1. Ba2Ni5Ge4 in #12: ab initio molecular dynamics (r²SCAN, at a learned potential's melting point) heat of fusion by ab initio dynamics 231 kJ/mol, change of volume on melting 5.9 %, volume of the crystal at the calculated melting point, by ab initio dynamics 20.35 Å³ per atom, density of the melt at the calculated melting point, by ab initio dynamics 6.01 g/cm³, mean diffusion coefficient of the melt's atoms at the calculated melting point, by ab initio dynamics 0.9 10⁻⁵ cm²/s, density of states at the Fermi level of the melt at the calculated melting point, by ab initio dynamics 0.64 per eV and atom
2. La8CdSn5 in #82: ab initio molecular dynamics (r²SCAN+rVV10, at a learned potential's melting point) heat of fusion by ab initio dynamics 203 kJ/mol, change of volume on melting -1.4 %, volume of the crystal at the calculated melting point, by ab initio dynamics 34.97 Å³ per atom, density of the melt at the calculated melting point, by ab initio dynamics 6.25 g/cm³, mean diffusion coefficient of the melt's atoms at the calculated melting point, by ab initio dynamics 0.3 10⁻⁵ cm²/s, density of states at the Fermi level of the melt at the calculated melting point, by ab initio dynamics 0.91 per eV and atom
3. CrB-type YGe in Cmcm: ab initio molecular dynamics (r²SCAN, at a learned potential's melting point) heat of fusion by ab initio dynamics 49.8 kJ/mol, change of volume on melting 7.8 %, volume of the crystal at the calculated melting point, by ab initio dynamics 25.01 Å³ per atom, density of the melt at the calculated melting point, by ab initio dynamics 4.98 g/cm³, mean diffusion coefficient of the melt's atoms at the calculated melting point, by ab initio dynamics 1.7 10⁻⁵ cm²/s, density of states at the Fermi level of the melt at the calculated melting point, by ab initio dynamics 0.57 per eV and atom